Computed values

YGG garnet | revPBE+D3 | ε_inf: 4.14 [lab value: electronic permittivity = 3.72 (garnet)]
KGe3TaO9 (P-6c2) | r2SCAN | ε_inf: 3.01 | ionic dielectric constant: 6.61 | n: 1.73 | birefringence Δn: 0.085 | electronic zero-frequency reflectivity R(0): 0.072 | high-frequency polarizability α_∞: 20.7 Å³ per formula unit